First-principles data

Task: estimate the r2SCAN meta-GGA result for TlBiO2 (C2/c).
Answer: cell volume (Z = 4) 350.7 Å³ and volume per atom 21.92 Å³

Q: What does HSE06 hybrid DFT give for BaCa2SrNb2O9 (P-3m1)?
A: The cell volume V is 234.5 Å³, the number of formula units Z is 1 and the volume per atom is 15.63 Å³.

Task: estimate the rigid-ion Morse (force field) result for Sc2O3 (R-3c).
Answer: unit-cell volume (hexagonal axes) 352.3 Å³ and number of formula units Z 6

Task: estimate the DFT (PBEsol) result for CoCu2Al4 (C2/m).
Answer: volume of the conventional unit cell 184.9 Å³, number of formula units Z 2 and volume per atom 13.21 Å³

Q: What does r2SCAN meta-GGA give for Ni4AuGa3 (P4/mmm)?
A: The unit cell volume (8 atoms) is 99.52 Å³.

Task: estimate the r2SCAN+rVV10 result for SbCH3Cl2 (P21/m).
Answer: cell volume (Z = 2) 240.2 Å³

Q: What does r2SCAN meta-GGA give for Hf6CrMn3Ga2N2 (R-3m)?
A: The unit cell volume (hexagonal axes) is 1311 Å³ and the number of formula units Z is 6.

Q: What does DFT (PBEsol) give for HgCu5 (P4/mmm)?
A: The unit cell volume (Z = 1) is 76.93 Å³.

Q: What does rigid-ion Morse (force field) give for BaTiO3 (R-3)?
A: The volume of the unit cell (hexagonal axes, Z = 6) is 447.2 Å³.

Q: What does r2SCAN+rVV10 give for K2HgTe (Fm-3m)?
A: The unit cell volume (16 atoms) is 551.0 Å³.

Q: What does PBEsol+D3 give for LiZnN (F-43m)?
A: The unit-cell volume is 112.4 Å³ and the number of formula units Z is 4.

Q: What does DFT (PBEsol) give for MnCoPd3Ni3 (P-4m2)?
A: The unit cell volume (Z = 1) is 99.20 Å³ and the volume per atom is 12.40 Å³.

Task: estimate the PET-OMat-S (machine-learned potential) result for Ca4BiS2I (I4/mmm).
Answer: cell volume 467.8 Å³ and number of atoms in the cell 16

Q: What does r2SCAN meta-GGA give for CsRuO4(O2)Cl (P-1)?
A: The unit cell volume (18 atoms) is 416.9 Å³ and the volume per atom is 23.16 Å³.

Q: What does DFT (PBE) give for In2O (Pn-3m)?
A: The unit cell volume is 134.2 Å³, the number of formula units Z is 2 and the volume per atom is 22.36 Å³.

Q: What does DFT (PBE) give for K3Cu3Th2S7 (Cmcm)?
A: The cell volume V is 1451 Å³, the number of formula units Z is 4 and the volume per atom is 24.19 Å³.

Task: estimate the DFT-LDA result for LiZnP (F-43m).
Answer: unit cell volume 175.4 Å³, number of atoms in the cell 12 and volume per atom 14.62 Å³

Task: estimate the DFT-LDA result for Si3C2Ge (P3m1).
Answer: volume of the unit cell 76.45 Å³, number of atoms in the cell 6 and volume per atom 12.74 Å³

Task: estimate the PET-OMat-S (machine-learned potential) result for NbMnFeSn (F-43m).
Answer: volume of the conventional unit cell (16 atoms) 233.0 Å³

Task: estimate the r2SCAN meta-GGA result for Na3TbBi2S6 (C2/m).
Answer: volume of the unit cell (24 atoms) 565.4 Å³

Q: What does DFT-LDA give for PbSiC2 (P3m1)?
A: The unit cell volume is 54.91 Å³ and the number of formula units Z is 1.

Q: What does PET-OMAD-S (machine-learned potential) give for Sn6Si3Ge (Imm2)?
A: The unit cell volume is 570.4 Å³, the number of formula units Z is 2 and the volume per atom is 28.52 Å³.

Q: What does MACE-MPA-0 (machine-learned potential) give for SnSi2O6 (C222)?
A: The cell volume V (18 atoms) is 296.7 Å³.

Q: What does DFT (PBE) give for BAlPSb (P3m1)?
A: The unit-cell volume is 79.14 Å³, the number of atoms in the cell is 4 and the volume per atom is 19.78 Å³.